cubic disodium molybdate by DFT-HSE06 => unit cell volume 758.2 Å³, number of atoms in the cell 56
ordered Rb0.25K0.75Bi2 [P-4m2] by DFT-PBEsol => unit cell volume 423.0 Å³, number of atoms in the cell 12
Sr3PtN2S2 [P4/mmm] by DFT-r2SCAN => unit cell volume 175.4 Å³, number of atoms in the cell 8
InGa3P3Sb [P3m1] by PET-OMat-S (machine-learned potential) => unit cell volume 195.5 Å³, number of atoms in the cell 8
SiO2 [P6422] by DFT-PBE => unit cell volume 126.2 Å³, number of atoms in the cell 9, volume per atom 14.03 Å³
Y3CuAg2Ga3 [P-62m] by DFT-r2SCAN => unit cell volume 181.5 Å³, number of formula units Z 1, volume per atom 20.17 Å³
Hf5Ni3 [P4/mmm] by DFT-r2SCAN => unit cell volume (8 atoms) 137.9 Å³
AsTeBr [F-43m] by r2SCAN+rVV10 => unit cell volume 1421 Å³, number of atoms in the cell 48, volume per atom 29.61 Å³
yuanjiangite (AuSn) by DFT-r2SCAN => unit cell volume (4 atoms) 91.98 Å³
cadmium diphosphide [P-3m1] by DFT (LDA) (remark: doubtful: it relaxed to a cell whose proportions differ from the given one's by over 8%) => unit cell volume (Z = 1) 58.78 Å³
CsNa2YCl6 [R3] by PET-OMAD-S (machine-learned potential) => unit cell volume (hexagonal axes) 877.6 Å³, number of atoms in the cell 30
Li3TlCl6 [C2/m] by DFT-r2SCAN => unit cell volume (Z = 2) 439.6 Å³